DFT results

Formula, Space group, Functional, "Acoustic-mode share of the resistance to electron transport, to the nearest 5 percent [%]", Momentum relaxation time τm of electrons [fs], "Mobility of electrons along the most favourable axis, calculated with full matrix elements [cm²/(V s)]", Magnitude of the Seebeck coefficient at an electron concentration of 10¹⁸ cm⁻³ in that model [μV K⁻¹], DOS effective mass m*d of electrons with HSE06 band energies [mₑ], "Relative contribution of acoustic modes to the resistivity of holes, to the nearest 5% [%]"
Sm2O2S, P-3m1, "PBEsol, with HSE06's band energies", 0.00, 18, 52, 440, 1.00, 20